## Mn3WO6 (space group R-3)
r2SCAN+U results
elastic modulus c11: 218 GPa
elastic modulus c12: 113 GPa
elastic modulus c13: 104 GPa
elastic modulus c33: 173 GPa
elastic modulus c44: 55.5 GPa
elastic modulus c14: -4.6 GPa